DFT results

According to r2SCAN, LaPd₄Au (Cmmm, #65) has a plasma frequency of 3.98 eV, a rms Fermi velocity of 4.81 ×10⁵ m/s, a resistivity times mean free path of 17.0 ×10⁻¹⁶ Ω m², a lowest plasma frequency of 3.72 eV, a highest plasma frequency of 4.33 eV and a resistivity times mean free path along best axis of 14.5 ×10⁻¹⁶ Ω m².
According to GFN1-xTB (tight binding), NiSi₂ (Fm3̄m, #225) ((110) plane strained biaxially by -2.25%) (remark: without LO-TO splitting) has a highest zone-center phonon of 242 cm-1.
According to rev-vdW-DF2, GaBr₂I (C2/m, #12) (fixed ScBr₂I cell) has a hole mass (harmonic mean over directions) of 1.053 m_e, a shear modulus (Hill average) of 6.94 GPa, a Young's modulus (Hill average) of 17.36 GPa and a Poisson's ratio (Hill average) of 0.252.
At the r2SCAN level, Rb₃Ag₂F₉ (P3̄m1, #164) shows a formation energy of -2.0 eV/atom.
According to r2SCAN+rVV10 with HSE06 band edges, P6/mmm AlB2(10-12) on F-43m InP(100), fit 2 (remark: this method failed a lab check: a barrier's change between two metals on one substrate) has an electron barrier of 0.437 eV and a hole barrier of 0.945 eV.
According to r2SCAN+rVV10, La₄Pt₂I₃ (P3̄m1, #164) has a states at Fermi level with spin-orbit coupling of 0.79 per eV per atom.
According to r2SCAN+rVV10, PdPtTe₃ (R3̄m, #166) has a magnetic moment of 0.0 μB/atom.
According to r2SCAN, Ti₃CrSn₈ (C2, #5) has a bulk modulus of 71 GPa.
According to PET-MAD-S 1.6 (machine-learned potential), PtZn₂ (I4/mmm, #139) has a formation energy of -0.4 eV/atom.
At the r2SCAN0 level, Cs3AlO3 (P21/c) shows a formation energy of -2.1 eV/atom.
At the r2SCAN level, LaCuAsO (P4/nmm, #129) shows a reflectance (450 nm) of 28 %, a reflectance (550 nm) of 28 %, a reflectance (633 nm) of 22 % and a reflectance (650 nm) of 21 %.
According to r2SCAN, TiCu₅ (F4̄3m, #216) has a bulk modulus of 158 GPa.
At the r2SCAN+rVV10 with HSE06 band edges level, Ta at the Mo position in MoO₃-II (equilibrated with the crystal's decomposition phases) (remark: further charges may be stable) shows a formation energy with Fermi level at valence band top (charge +2) of -0.27 eV, a formation energy with Fermi level at valence band top (charge +1) of 1.08 eV, a formation energy with Fermi level at valence band top (charge 0) of 2.24 eV and a formation energy with Fermi level at valence band top (charge -1) of 3.66 eV.
At the r2SCAN+rVV10 level, BaTi₄Te₈ (R3̄m, #166) shows a formation energy of -1.0 eV/atom.
At the r2SCAN level, Sr₂PtCu₂ (Immm, #71) shows an interband ε2 (0.5 eV) of 49, an interband ε2 (0.75 eV) of 29, an interband ε2 (1 eV) of 14, an interband ε2 (1.25 eV) of 12, an interband ε2 (1.5 eV) of 14 and an interband ε2 (2 eV) of 8.5.
According to r2SCAN+rVV10 with HSE06 band edges, F at the O position in K₅AgO₂S (P4/mmm, #123) (optimal growth conditions for forming the defect) has a formation energy with Fermi level in mid gap of 1.53 eV.
At the r2SCAN level, Os₂BeGa (Fm3̄m, #225) (non-spin-polarized) shows a density of 15.31 g/cm³, a cohesive energy of 5.62 eV/atom and a states at Fermi level of 0.737 per eV per atom.
At the r2SCAN+U level, Ce₃PuO₄Cl₄ (P4mm, #99) shows an energy above hull of 1 meV/atom and a density of 6.36 g/cm³.
At the HSE06 level, N on O's site next to Si on Al's site in rhombohedral LaAlO3 (R-3c) shows a binding energy (positive if they attract) (between neutral defects) of 3.89 eV.
According to r2SCAN, GaAl₂ (Pnma, #62) has an electrons per atom (filled shells, Ga 4s) of 1.2, a band centre from the Fermi level (filled shells, Ga 4s) of -5.75 eV, an electrons per atom (filled shells, Ga 4p) of 2.1, a band centre from the Fermi level (filled shells, Ga 4p) of -4.45 eV, an electrons per atom (filled shells, Al 3p) of 1.9 and a band centre from the Fermi level (filled shells, Al 3p) of -4.73 eV.
According to r2SCAN+U, Na2Co(AsO4)(CO3) (P21/m) has an electron mass (along b) of 0.41 m_e, an electron mass (at 21° from [101]) of 16 m_e and an electron mass (at 9° from [10−1]) of 22 m_e.
At the r2SCAN level, CuZn₆Al₂ (C2/m, #12) shows an interband ε2 (3 eV) of 13 and an interband ε2 (5 eV) of 3.1.
According to r2SCAN+rVV10 with independent particles and HSE06's gap, at long wavelengths, Zn₃Si₄H₄Br₆ (P3̄m1, #164) has a long-wave birefringence by independent particles of 0.260 and a long-wave refractive index by independent particles of 2.16.
At the HSE06+D3 level, a 2D sheet of AgBSe₂ (P1̄, #2) (layer number N = 1) shows a cleavage energy of 0.2 J/m2.